Computed values

formula  space group  system  method  heat of solution of the dopant [eV]  heat of solution of the dopant at saturation [eV]  change of volume by one atom of the dopant [Å³]
Co15B16Sb  Cm, No. 8  Sb in dilute solid solution  r²SCAN  6.34  6.34  11.6